Calculated properties

* HgCd3Se2Te2 (space group P3m1, #156): PET-MAD-S 1.6+D3(BJ) (machine-learned potential) (remark: without LO-TO splitting) highest optical phonon frequency at Γ 191 cm^-1
* HfFeNiSi2 (space group I-4m2), -2.4% uniaxial strain along [001]: PET-OMat-S (machine-learned potential) (remark: without LO-TO splitting) highest optical phonon frequency at Γ 543 cm^-1
* Sn4GeSeTe4 (space group R3m): SevenNet-0 (machine-learned potential) (remark: without LO-TO splitting) highest optical phonon frequency at Γ 156 cm^-1
* Ga2Al3As5 (space group Cm, #8): PET-OMAD-S (machine-learned potential) (remark: without LO-TO splitting) highest optical phonon frequency at Γ 356 cm^-1
* Cu2Sb-type MnAlGe (space group P4/nmm), at 15 GPa: GGA-PBEsol (remark: without LO-TO splitting) highest optical phonon frequency at Γ 389 cm^-1
* NaNdTiO4 (space group P4/nmm): r²SCAN (remark: without LO-TO splitting) highest optical phonon frequency at Γ 905 cm^-1
* AgAuBr4 (space group C2/m, #12): rev-vdW-DF2 (remark: without LO-TO splitting) highest optical phonon frequency at Γ 224 cm^-1
* MgMoSe4 (space group C2/c, #15), +3% (010) biaxial strain, out-of-plane dimension fixed: rVV10 (remark: without LO-TO splitting) highest optical phonon frequency at Γ 312 cm^-1
* AuZn3 (space group Pm-3m), on the lattice of AuNi3: GGA-PBEsol (remark: without LO-TO splitting) highest optical phonon frequency at Γ 277 cm^-1
* NiV (space group Pm-3m), on the lattice of MoV: vdW-DF2 (remark: without LO-TO splitting) highest optical phonon frequency at Γ 101 cm^-1
* VIr2Rh (space group P4/mmm), -1% biaxial strain in the (110) plane: optB88-vdW (remark: without LO-TO splitting) highest optical phonon frequency at Γ 226 cm^-1
* AuCd2GaTe4 (space group I-42m, #121): SevenNet-0 (machine-learned potential) (remark: without LO-TO splitting) highest optical phonon frequency at Γ 167 cm^-1
* V2CN (space group P3m1, #156), using the Ta2CN cell parameters: PET-OMat-S (machine-learned potential) (remark: without LO-TO splitting) highest optical phonon frequency at Γ 425 cm^-1
* AgF2 (space group P2_1/c, #14), under biaxial strain of +1% in the (001) plane: HSE06 (remark: without LO-TO splitting) highest optical phonon frequency at Γ 476 cm^-1
* BaLu2O4 (space group Fd-3m, #227): MACE-MPA-0 (machine-learned potential) (remark: without LO-TO splitting) highest optical phonon frequency at Γ 553 cm^-1
* Sc3MoSn2N2 (space group P3m1, #156): GGA-PBEsol (remark: without LO-TO splitting) highest optical phonon frequency at Γ 576 cm^-1
* Ag2MgSnSe2Te2 (space group C2, #5): GGA-PBEsol (remark: without LO-TO splitting) highest optical phonon frequency at Γ 269 cm^-1
* Ca2Au2AsP (space group P3m1): GGA-PBEsol (remark: without LO-TO splitting) highest optical phonon frequency at Γ 230 cm^-1
* Cu2Al3 (space group P-3m1, #164), +2% [11-20] uniaxial strain: HSE06 (remark: without LO-TO splitting) highest optical phonon frequency at Γ 347 cm^-1
* AgAlHfSe4 (space group I-4): PET-OMAD-S (machine-learned potential) (remark: without LO-TO splitting) highest optical phonon frequency at Γ 345 cm^-1
* Hg4Sn2S3Te3 (space group P3m1, #156): PET-MAD-S 1.6 (machine-learned potential) (remark: without LO-TO splitting) highest optical phonon frequency at Γ 185 cm^-1
* MgBePb2As4 (space group I-4, #82): PET-OMAD-S (machine-learned potential) (remark: without LO-TO splitting) highest optical phonon frequency at Γ 510 cm^-1
* Ca3BeN2O (space group P4/mmm): SevenNet-0 (machine-learned potential) (remark: without LO-TO splitting) highest optical phonon frequency at Γ 1250 cm^-1
* InAl4AsSb4 (space group R3m): PET-OMAD-S (machine-learned potential) (remark: without LO-TO splitting) highest optical phonon frequency at Γ 347 cm^-1